Formula  Symmetry  Method  Result
TaNb4N5  Cm  PET-MAD-S 1.6 (machine-learned potential)  unit-cell volume 218.1 Å³; number of formula units Z 2; volume per atom 10.90 Å³
Li2MgCl2Br2  Cmmm  GGA-PBEsol  cell volume 292.1 Å³; number of atoms in the cell 14